Calculated properties

r2SCAN+D3(BJ) gives monoclinic SnZrSe2Te2 (C2/m) (remark: doubtful: it relaxed to a cell whose proportions differ from the given one's by over 8%) a unit cell volume of 356.0 Å³ and a number of atoms in the cell of 12.
DFT (r2SCAN) predicts that ZnGa2O2 (P21/c) has a unit cell volume of 878.5 Å³ and a number of formula units Z of 14.
DFT (r2SCAN) gives rhombohedral FePt15Sc16O56 (R-3m) a unit cell volume (hexagonal axes) of 2859 Å³ and a number of formula units Z of 3.
DFT (PBEsol) predicts that tetragonal CuCd2AlS4 (I-4) (remark: doubtful: two programs disagree under PBEsol) has a unit cell volume (16 atoms) of 338.6 Å³.
r2SCAN+rVV10 predicts that monoclinic Ag2ZnSiO4 (Pc) has a unit cell volume of 204.6 Å³ and a number of formula units Z of 2.
DFT (r2SCAN) predicts that Sr3RuSb3 (Cmce) has a unit cell volume (56 atoms) of 1853 Å³.
DFT (r2SCAN) predicts that cubic CeNi4Sn (F-43m) has a unit cell volume (Z = 4) of 350.6 Å³.
r2SCAN+rVV10 gives orthorhombic NaMgIn2Cl5 (Cmc21) a unit cell volume (36 atoms) of 950.0 Å³.
DFT (r2SCAN) gives rhombohedral Fe3CuSb12 (R-3) a unit cell volume (hexagonal axes, Z = 3) of 1154 Å³.
PET-OMat-S (machine-learned potential) predicts that Ca2Mg10Al3Ga (C2) has a unit cell volume of 758.2 Å³ and a number of atoms in the cell of 32.
SevenNet-0 (machine-learned potential) predicts that hexagonal FeCo4Mn (P6/mmm) has a unit cell volume (Z = 1) of 66.50 Å³ and a volume per atom of 11.08 Å³.
PET-OMat-S (machine-learned potential) gives tetragonal Mg2HfZrIr2Ga2 (P-4m2) a unit cell volume of 138.7 Å³, a number of formula units Z of 1 and a volume per atom of 17.34 Å³.
DFT (r2SCAN) gives anticotunnite magnesium germanide a unit cell volume of 237.9 Å³ and a number of atoms in the cell of 12.
hybrid DFT (HSE06) gives 3R-LaCuO2 a unit cell volume (hexagonal axes, Z = 3) of 217.0 Å³.
PBE+U gives monoclinic K2VSi2O7 (C2/c) a unit cell volume (48 atoms) of 624.5 Å³ and a volume per atom of 13.01 Å³.
AM05 gives orthorhombic Nb3Mo5 (Amm2) a unit cell volume (16 atoms) of 255.6 Å³ and a volume per atom of 15.98 Å³.
DFT (r2SCAN) gives w-boron nitride a unit cell volume (Z = 2) of 23.57 Å³.
DFT (r2SCAN) gives Ba2ScCmO6 (Fm-3m) a unit cell volume (40 atoms) of 609.6 Å³.
r2SCAN+rVV10 predicts that monoclinic BAsO3 (P21/c) has a unit cell volume (Z = 4) of 249.8 Å³.
vdW-DF3-opt1 gives rhombohedral K3InCl6 (R-3) a unit cell volume (hexagonal axes, 30 atoms) of 882.5 Å³.
mBEEF gives SrGaTaSe5 (C2/c) a unit cell volume of 877.3 Å³, a number of atoms in the cell of 32 and a volume per atom of 27.42 Å³.
DFT-LDA gives 1T-hafnium diselenide (P-3m1) a unit cell volume (3 atoms) of 69.38 Å³ and a volume per atom of 23.13 Å³.
DFT (r2SCAN) predicts that monoclinic Bi7ScSb8O32 (C2) has a unit cell volume (Z = 2) of 1267 Å³.
PET-MAD-S 1.6 (machine-learned potential) gives rhombohedral AgZnIn2 (R-3m) a unit cell volume (hexagonal axes) of 246.5 Å³ and a number of formula units Z of 3.
DFT (PBEsol) gives orthorhombic YIn3AlN5 (Imm2) a unit cell volume (Z = 2) of 295.7 Å³ and a volume per atom of 14.79 Å³.
DFT (r2SCAN) predicts that orthorhombic Nb3TiO8 (Cmmm) has a unit cell volume of 275.0 Å³ and a number of formula units Z of 2.
DFT (r2SCAN) gives Pr6N3S4Br (Pnma) a unit cell volume (56 atoms) of 1301 Å³.
DFT (r2SCAN) gives orthorhombic GdMn2O5 (Pbam) a unit cell volume of 354.9 Å³ and a number of formula units Z of 4.
DFT (r2SCAN) predicts that monoclinic BaGa2MoS6 (Pc) has a unit cell volume of 2031 Å³ and a number of atoms in the cell of 80.
DFT (r2SCAN) gives monoclinic BaMnFeS4 (C2/m) a unit cell volume of 688.0 Å³, a number of atoms in the cell of 28 and a volume per atom of 24.57 Å³.
SevenNet-0 (machine-learned potential) predicts that simple cubic bismuth (Pm-3m) has a unit cell volume of 35.27 Å³, a number of atoms in the cell of 1 and a volume per atom of 35.27 Å³.
DFT (r2SCAN) gives tetragonal AuCu4Zn4 (I4/mmm) a unit cell volume of 236.2 Å³, a number of atoms in the cell of 18 and a volume per atom of 13.12 Å³.